* CaNi2Sb2 (C2/m): HSE06 (remark: doubtful: it includes the strain energy of another functional's geometry) ΔE (vs. I4/mmm phase) -9.42 meV atom⁻¹